CaCdO2H2Cl2 in P3m1 was studied in r2SCAN+rVV10, where its convex hull distance ΔE_hull equals 5 meV/atom, its cohesive energy equals 3.93 eV/atom and its density equals 3.54 g cm⁻³.
Within r2SCAN+rVV10 with HSE06 band edges, Co on Sb's site in BaSb2Se4 in P21/c (site 4e at 0.4 0.03 0.59) is found to have a charge-state transition level (+/0) referenced to the VBM of 0.11 eV, a charge-state transition level (+/0) under the CBM of 1.53 eV, a charge-state transition level (0/-) referenced to the VBM of 0.33 eV, a charge-state transition level (0/-) under the CBM of 1.31 eV, a charge-state transition level (-/2-) referenced to the VBM of 1.46 eV and a charge-state transition level (-/2-) under the CBM of 0.18 eV.